Q: What does r2SCAN+U give for LiMnVO4 (Cmcm) (for T = 300 K)?
A: The lattice thermal conductivity (a) is 6.0 W/(m K), the lattice thermal conductivity (b) is 5.5 W/(m K) and the lattice thermal conductivity (c) is 7.0 W/(m K).